Simulation summary

rhombohedral CsScO<sub>2</sub> (R-3m) was studied in r2SCAN, where its unit cell volume (hexagonal axes, Z = 3) equals 195.4 Å³ and its volume per atom equals 16.28 Å³.
Within PBEsol, tetragonal AuCd<sub>2</sub>InS<sub>4</sub> (I-42m) is found to have a volume of the conventional unit cell (16 atoms) of 386.1 Å³ and a volume per atom of 24.13 Å³.